First-principles data

## monoclinic In3PAs2 in #6
r2SCAN results
volume of the unit cell (Z = 2): 330.4 Å³

## half-Heusler YPdBi
BLYP results
cell volume: 320.6 Å³
number of formula units Z: 4
volume per atom: 26.72 Å³

## CdZn4S5 in R3m
HSE06 results
cell volume (hexagonal axes): 630.1 Å³
number of formula units Z: 3

## monoclinic Ge2SnTe4 in #12
PET-MAD-S 1.6 (machine-learned potential) results
volume of the unit cell: 427.8 Å³
number of formula units Z: 2
volume per atom: 30.56 Å³